Simulation summary

According to r²SCAN, Rh₂S₃ (rhodium(III) sulfide) (No. 60) has a density of 6.37 g/cm³, an energy above competing phases of -22 meV/atom and a cohesive energy of 4.57 eV/atom. In experiments on it, the density is 6.4 g/cm³ (orthorhombic) and the cohesive energy is 4.61 eV per atom.
According to GGA-PBE, LaOS (No. 139) has a density of 4.97 g/cm³ and a cohesive energy of 6.07 eV/atom.
According to r2SCAN, from the optical spectrum, PbZn19Sn2S19 (P3m1) (wavelength: 555, thickness: 200) has a plasma energy of the free electrons of 2.12 eV.
At the r²SCAN level, zinc-blende ZnS (No. 216) (under 1.5 GPa pressure) shows a mean electron mass of 0.20 electron masses. When ZnS (zincblende, F-43m) at ambient pressure is measured, the electron mass is 0.34 m_e (average mass at zone centre).
According to r²SCAN, BaTa₂O₆ (barium metatantalate) (No. 162) has a volume of 15.7 Å³ per atom.
At the r²SCAN level, AlO₄RbTi (No. 25) shows a density of 3.12 g/cm³, an energy above competing phases of 27 meV/atom and a cohesive energy of 5.94 eV/atom.
According to r²SCAN, BBrH₆Sr₂ (No. 160) has a density of 2.87 g/cm³, an energy above competing phases of 40 meV/atom and a cohesive energy of 3.29 eV/atom.
At the GGA-PBEsol level, Ni3O2 (R-3m) shows a bulk modulus of 101 GPa.
At the vdW-DF-cx level, Ag₂CuNbSe₄ (No. 82) shows a density of 5.87 g/cm³ and an energy above competing phases of 169 meV/atom.
At the PET-OMAD-S+D3(BJ) (machine-learned potential) level, a free-standing 2D crystal of SSeZr (No. 156) (4L) shows a cleavage energy of 0.75 J/m².
According to r²SCAN, BaLaMgTaO6 (I-4) has a density of 7.31 g/cm³, an energy above competing phases of 20 meV/atom and a cohesive energy of 6.64 eV/atom.
At the r2SCAN+rVV10 level, Sb₂SrZn (No. 11) shows a density of 5.97 g/cm³, an energy above competing phases of -13 meV/atom, a cohesive energy of 3.00 eV/atom and a states at Fermi level of 0.05 per eV per atom.